DFT results

At the DFT-HSE06 level, a random alloy of Y0.65Sc0.35VO4 (I41/a) shows a theoretical E<sub>g</sub>^SOC of 4.19 eV and a theoretical E<sub>g</sub> bowing factor of 0.29 eV. According to DFT-r2SCAN, Co2Pd2Cu (I4mm) has a mean atomic volume of 12.7 Å^3/atom. At the r2SCAN+rVV10 level, RaGa<sub>2</sub>Po<sub>4</sub> (I422, tetragonal) shows a V<sub>zz</sub> at the Ra nucleus of 6.07 ×10²¹ V/m², a η of the EFG at Ra of 0.00, a V<sub>zz</sub> at the Ga nucleus of 0.51 ×10²¹ V/m², a η of the EFG at Ga of 0.94, an absolute value of eQV_zz/h at the gallium nucleus of 2.10 MHz and a highest zero-field quadrupole resonance frequency of the Ga nuclei of 1.19 MHz. At the DFT-r2SCAN level, CaLa<sub>2</sub>In<sub>3</sub> (P-3m1, trigonal) shows a small-sphere absorption in water over the 400–700 nm range of 19 μm²/μm³ and a small-sphere absorption in water over the 700–1350 nm range of 4.7 μm²/μm³. At the PBEsol+DMFT level, Co<sub>2</sub>PtNi<sub>8</sub> (C2/m, monoclinic) shows a long-time d-shell moment in the paramagnet (maximum over sites) of 1.280 μ_B, a largest instantaneous d-shell magnetic moment of 1.764 μ_B and a ratio of the quasiparticle effective mass to the band mass of 2.594. According to DFT-HSE06, LuInO<sub>3</sub> (Pnma, orthorhombic) has a theoretical minimum direct band gap of 4.11 eV and a theoretical E<sub>g</sub>^SOC of 4.10 eV. According to DFT-PBEsol, Y4Sc (I4/m) has a mean atomic volume of 29.3 Å^3/atom. At the vdW-DF-C09 level, Ba<sub>2</sub>PbTiO<sub>6</sub> (Fm-3m, cubic) shows a theoretical direct gap E<sub>g</sub>,dir of 1.262 eV. According to DFT-r2SCAN, MoFe<sub>14</sub>Ga (Cmmm, orthorhombic) has a maximum ρλ over the transport axes of 28.4 ×10⁻¹⁶ Ω m² and a current spin polarization of 37 %. At the r2SCAN+SOC level, CB electrons in SrAg<sub>2</sub>S<sub>2</sub> (P-3m1, trigonal) shows a maximum power factor divided by relaxation time at 300 K of 1.8 ×10¹⁰ W/(m K² s), a maximum power factor divided by relaxation time at 600 K of 4.8 ×10¹⁰ W/(m K² s) and a maximum power factor divided by relaxation time at 900 K of 8.7 ×10¹⁰ W/(m K² s). According to r2SCAN+SOC, CB electrons in Sr<sub>3</sub>SiO<sub>5</sub> (strontium oxyorthosilicate) (I4/mcm, tetragonal) has an absolute Seebeck coefficient S(T = 900 K) at doping level N = 1e+18 cm⁻³ of -686 μV K⁻¹, an absolute Seebeck coefficient S(T = 900 K) at doping level N = 1e+19 cm⁻³ of -489 μV K⁻¹, an absolute Seebeck coefficient S(T = 900 K) at doping level N = 1e+20 cm⁻³ of -301 μV K⁻¹ and an absolute Seebeck coefficient S(T = 900 K) at doping level N = 1e+21 cm⁻³ of -140 μV K⁻¹. At the r2SCAN+U+rVV10 level, Cs3NaV2Cl9 (C2/m) shows a magnetization M of 0.00 μB per atom. At the DFT-PBEsol level, Ni2AgIn4 (R-3m) shows a ΔE<sub>f</sub> of -0.06 eV atom⁻¹. According to DFT-r2SCAN, TaSc<sub>2</sub>Ru<sub>3</sub> (P4/mmm, tetragonal) has a lowest zone-center optical phonon frequency (negative if imaginary) of 85.64 cm⁻¹. At the DFT-r2SCAN level, VCo<sub>5</sub> (Cmmm, orthorhombic) shows a mean atomic volume of 11.0 Å^3/atom. According to DFT-HSE06, the Ta 4f7/2 core level of SnTa2O6 (C2/c) has a binding energy with respect to the top of the valence band of 24.38 eV.